Calculated properties

[r2SCAN+rVV10] PbSb2(AsPO7)2(PO4)2 (R-3): unit cell volume (hexagonal axes) = 1259 Å³, number of formula units Z = 3
[r²SCAN] Si12O23 (C2, #5): cell volume = 2129 Å³, number of formula units Z = 4
[r²SCAN] IrCoGe2 (iridium cobalt germanide) (Fm-3m, #225): volume of the conventional unit cell = 219.0 Å³, number of formula units Z = 4, volume per atom = 13.69 Å³
[CHGNet 0.3.0+D3(BJ) (machine-learned potential)] MgZnSSe (P3m1, #156): cell volume (4 atoms) = 90.25 Å³